r2SCAN+rVV10 gives trigonal LuAgP2S6 (#163) a formation energy from the elements of -0.82 eV per atom.
LDA gives tetragonal ordered Hf0.25Zr0.75VGe (#107) (remark: doubtful: it includes the strain energy of another functional's geometry) a formation energy from the elements of -0.71 eV per atom.